Simulation summary

crystal; space group; method; optical reflectivity R at 450 nm [%]; optical reflectivity R at 550 nm [%]; optical reflectivity R at 633 nm [%]; optical reflectivity R at 650 nm [%]
Pd₇AgP₂; I4/mmm; r2SCAN; 48; 50; 54; 55
Ti₂MnPtSb₂; R3m; r2SCAN; 47; 47; 45; 45
La₃Y₃MgS₈; R3̄m; r2SCAN; 7; 12; 16; 21
Sr2RhPt3Sn4; P-4m2; r2SCAN; 48; 60; 65; 66